Simulation summary

Rh₂LiAs (#225) / DFT (PBEsol) / unit cell volume (Z = 4): 200.3 Å³